First-principles data

Sc₅Co₄Si₁₀ (#127)
functional: PBEsol
temperature coefficient of resistance (TCR) at 300 K: 0.38 % per K
ρ(77 K): 9.6 uOhm cm
ρ_wire (8 nm, 300 K, best of three axes): 40 uOhm cm
current-weighted average electron MFP ⟨ℓ⟩ at 300 K: 3.2 nm
Drude relaxation time at 300 K: 8.1 fs
carrier thermal conductivity at 300 K according to the Wiedemann–Franz law: 10 W/(m K)

NiCu3 (I4/mmm)
functional: r2SCAN
temperature coefficient of resistance (TCR) at 300 K: 0.37 % per K
ρ(77 K): 0.30 uOhm cm
ρ_wire (8 nm, 300 K, best of three axes): 12 uOhm cm
current-weighted average electron MFP ⟨ℓ⟩ at 300 K: 36 nm
Drude relaxation time at 300 K: 54 fs
carrier thermal conductivity at 300 K according to the Wiedemann–Franz law: 310 W/(m K)

Zr3P (P42/n)
functional: PBEsol
temperature coefficient of resistance (TCR) at 300 K: 0.37 % per K
ρ(77 K): 29 uOhm cm
ρ_wire (8 nm, 300 K, best of three axes): 230 uOhm cm
current-weighted average electron MFP ⟨ℓ⟩ at 300 K: 1.8 nm
Drude relaxation time at 300 K: 9.0 fs
carrier thermal conductivity at 300 K according to the Wiedemann–Franz law: 3.7 W/(m K)

V₆SnSb (#200)
functional: r2SCAN
temperature coefficient of resistance (TCR) at 300 K: 0.38 % per K
ρ(77 K): 13 uOhm cm
ρ_wire (8 nm, 300 K, best of three axes): 120 uOhm cm
current-weighted average electron MFP ⟨ℓ⟩ at 300 K: 1.7 nm
Drude relaxation time at 300 K: 5.5 fs
carrier thermal conductivity at 300 K according to the Wiedemann–Franz law: 7.3 W/(m K)